compound  space group  theory  minimum pitch between two waveguides at 633 nm [nm]
monoclinic BaLaNb2O3N3  Pc  MPB, on r2SCAN with the gap of HSE06  599